DFT results

Calculations on amorphous Ge–Sb–Te–Se (32 at.% Ge, 11 at.% Sb, 30.2 at.% Te and 26.8 at.% Se) with a learned potential yield a density of 5.109 g cm⁻³, a total atom concentration of 31.935 atoms/nm³ and a MCN of 2.882. Calculations on In2Ba3Ge3 (space group Cmcm, no. 63) with r2SCAN yield a plasma energy of 1.23 eV, an rms band velocity at the Fermi level of 3.21 ×10⁵ m/s, a λ × ρ_0 of 111 ×10⁻¹⁶ Ω m², a min. plasma freq. of 1.10 eV, a maximum plasma energy ħω_p of 1.41 eV and a figure of merit ρλ along the optimal transport axis of 84.0 ×10⁻¹⁶ Ω m². Calculations on Ga2InZn3Ru8Ti2 (space group I4/mmm, no. 139) with r2SCAN yield a density of 9.985 g cm⁻³, a mean nearest-neighbor separation of 2.607 Å, a unit-cell edge length a of 6.075 Å, a lattice parameter c of 12.21 Å and a Ru-site bond length averaged over the 14 nearest neighbours of 2.810 Å. Calculations on Li3CsCl4 (space group Cmcm, no. 63) with r2SCAN yield a Bader volume averaged over Cs sites of 36.1 Å³, a Bader volume averaged over Li sites of 3.7 Å³ and a Bader volume averaged over Cl sites of 34.4 Å³. Calculations on La8Co3Ag2 (space group P2/m) with r2SCAN yield a closest La–Co contact distance of 2.28 Å and a closest La–Ag contact distance of 3.16 Å. Calculations on SnSrCs2I6 (space group Pmn2_1, no. 31) with r2SCAN yield a calculated VBM–CBM gap of 2.5 eV. With r2SCAN, we obtain for Cu6ZrHf2 (space group P6/mmm, no. 191) a magnitude of the Zr quadrupole coupling constant of 29.6 MHz, a highest nuclear quadrupole resonance frequency of zirconium of 8.87 MHz, a V_zz at the Cu nucleus of 6.29 ×10²¹ V/m², an asymmetry parameter of the electric field gradient at Cu of 0.03, a magnitude of the Cu quadrupole coupling constant of 33.4 MHz and a highest nuclear quadrupole resonance frequency of copper of 16.7 MHz. With r2SCAN, we obtain for a neutral native K interstitial in ZnKRbGe (space group Amm2, no. 38) (32-atom cell, chemical potentials of the pure elements) a ΔE_f of 1.6 eV. With HSE06, we obtain for F on S's site in HgCdS2 (space group Pna21) (site 4a at 0.08 0.62 0.63) a donor level (0/1+) above E_v of 1.32 eV and a donor level (0/1+) below E_c of 0.00 eV. With r2SCAN, we obtain for HfTiCoNi (space group F-43m) a Hf atomic magnetic moment μ(Hf) of 0.16 μ_B, a Ti atomic magnetic moment μ(Ti) of 0.48 μ_B, a Co atomic magnetic moment μ(Co) of -1.43 μ_B and a Ni atomic magnetic moment μ(Ni) of 0.42 μ_B. Calculations on a TaInZn2N4(010) slab (space group Pmn2_1, no. 31) (top layer Zn2N2, then InTaN, from the bulk band edges) with r2SCAN yield a valence band maximum below the vacuum level of 5.9 eV. Calculations on ReLaRb2N4 (space group I-4, no. 82) with HSE06 yield a mean atomic volume of 22 Å^3/atom. Calculations on AuCuPdTi (space group I-4m2, no. 119) with r2SCAN yield a Bader volume averaged over Ti sites of 9.7 Å³, a Bader volume averaged over Pd sites of 17.3 Å³, a Bader volume averaged over Cu sites of 12.4 Å³ and a Bader volume averaged over Au sites of 19.7 Å³. With HSE06, we obtain for an Ag substitutional on Si in amorphous hafnium-silicon-nitrogen-oxygen (18.2 at.% Hf, 18.2 at.% Si, 18.2 at.% N and 45.5 at.% O) (average over sites) (remark: this method missed its lab check in oxides; a learned potential made the glass) a vertical transition level (-3 → -2) relative to the valence band maximum of 1.15 eV and an E_c − E_vert(-3→-2) of 3.24 eV. With r2SCAN, we obtain for SrCo2Al3 (space group P6/mmm) a density of 4.714 g cm⁻³, a mean nearest-neighbor separation of 2.594 Å, a unit-cell edge length a of 5.580 Å, a lattice parameter c of 3.741 Å and a Co-site bond length averaged over the 6 nearest neighbours of 2.469 Å. Calculations on SnNTe (space group P21/c) with HSE06 yield a calculated direct band gap of 0.92 eV, a calculated SOC-corrected band gap of 0.77 eV and a calculated E_g^dir (with SOC) of 0.77 eV.